compound  symmetry  system  method  remark  result  lab value
OsSbTe  P2<sub>1</sub>  -  r2SCAN+rVV10  -  calculated density 10.91 g/cc; energy above the lowest-energy combination of other phases -14 meV atom⁻¹; atomization energy per atom 4.77 eV per atom  OsSbTe (arsenopyrite type, P21/c): density 10.96 g/cm³ (298 K, X-ray density)
Cu3GeSe4  I-42m  -  r2SCAN meta-GGA  -  single-crystal elastic constant C11 92.5 GPa; single-crystal elastic constant C12 61.1 GPa; single-crystal elastic constant C13 61.6 GPa; single-crystal elastic constant C33 94.2 GPa; single-crystal elastic constant C44 37.5 GPa; single-crystal elastic constant C66 36.0 GPa  -
Bi<sub>6</sub>MgO<sub>7</sub>(PO<sub>4</sub>)<sub>2</sub>  C2  -  r2SCAN meta-GGA  -  single-crystal elastic constant C46 7.8 GPa  -
lithium manganese silicate  Pc  -  r2SCAN+U  -  single-crystal elastic constant C46 2.0 GPa  -
Tb3ReO7  Amm2  -  r2SCAN meta-GGA  -  Tb RMS displacement per axis at 0 K 0.031 Å; Re RMS displacement per axis at 0 K 0.026 Å; O RMS displacement per axis at 0 K 0.057 Å  -
CaTaSbO6  P-31c  at 600 K  r2SCAN meta-GGA  -  cubic-to-harmonic force ratio in percent at classical thermal displacements 20; four-phonon scattering as a percentage of all scattering of heat-carrying phonons 10; Wigner coherence term as a percentage of total κ<sub>L</sub> 14  -
HfZr<sub>3</sub>Ir<sub>2</sub>  Pmc2<sub>1</sub>  -  r2SCAN meta-GGA  -  N(E<sub>F</sub>) 0.73 per eV per atom  -
YNbS<sub>4</sub>  P2/c  cell parameters taken from LaNbS<sub>4</sub>  HSE06 hybrid DFT  -  theoretical VBM–CBM gap 1.59 eV  -
amorphous Fe<sub>63</sub>Cr<sub>27</sub>B<sub>10</sub>  -  -  r2SCAN meta-GGA  a learned potential made the glass; this method failed its lab check  κ<sub>ph</sub> at 300 K 0.96 W/(m K)  -
Mg<sub>2</sub>CdZnS<sub>4</sub>  I-42m  N dopant on a S site (NS)  r2SCAN with HSE06 band edges  -  emission linewidth at 300 K for electron capture by the 0 charge state 0.43 eV  -
Mn3NiPd4  Fmmm  -  r2SCAN meta-GGA  -  formation enthalpy -0.40 eV per atom  -
Zr2CO  R-3m  -  r2SCAN meta-GGA  -  formation enthalpy -1.97 eV per atom  -
tetragonal Sn(100)/face-centered cubic Al(110) junction, fit 2  -  -  r2SCAN+rVV10  -  W<sub>sep</sub> 1.26 J/m2; closest atomic contact across the interface 2.71 Å; work function of Sn minus that of Al 0.00152 eV  -
Rb<sub>2</sub>Hg<sub>2</sub>PdCl<sub>8</sub>  C2/m  -  r2SCAN+rVV10  -  m<sub>e</sub>* (DOS) 7.0 m0; effective density of states in the conduction band at 300 K 4.7e+20 per cm³; E<sub>CB2</sub> − E<sub>CB1</sub> 0.73 eV; effective hole mass 8.7 m0; hole DOS mass m<sub>dh</sub> 8.9 m0; effective density of states at the valence band edge at 300 K 6.7e+20 per cm³  -
amorphous Ge<sub>22</sub>Te<sub>56</sub>Se<sub>11</sub>S<sub>11</sub>  -  -  r2SCAN+rVV10  a learned potential made the glass  mass density (ρ) 4.942 g/cc; Young's modulus E 18.394 GPa; mean coordination number ⟨r⟩ 2.540; average distance between bonded atoms 2.578 Å; ΔE<sub>form</sub> -0.024 eV per atom  -
Ag<sub>2</sub>InBSe<sub>4</sub>  I-4  -  r2SCAN meta-GGA  -  magnetization M 0.00 μB per atom  -